Within DFT-r2SCAN, the Be$_{2}$(BO$_{3}$)F (0001) surface [R-3c] (top layer half a plane of F, then Be) is found to have a F surface-atom displacement along the outward normal, referenced to the slab center of -0.01 Å.
the C15 LaRh$_{2}$ (100) surface (top layer half a plane of Rh, then La) was studied in DFT-r2SCAN, where its Rh surface-atom displacement along the outward normal, referenced to the slab center equals -0.21 Å.